SrYAgTe2Se in Cmcm / r2SCAN+SOC (remark: The undoped crystal's own electrons and holes change the coefficient by 10 μV/K or more up to 10¹⁸ per cm³ at 900 K, and the second set's often at heavier doping and lower temperature too. Those values hang on the gap, and on giving electrons and holes the same relaxation time. r2SCAN usually makes a gap too narrow. HSE06 gives these bands a gap of 1.37 eV) / intrinsic Seebeck coefficient at 900 K with DOS scattering: -59 uV/K
c-BAs / HSE06+SOC / intrinsic Seebeck coefficient at 900 K with DOS scattering: 318 uV/K
MgZnSi2P4 in I-4 / r2SCAN+SOC / intrinsic Seebeck coefficient at 900 K with DOS scattering: -818 uV/K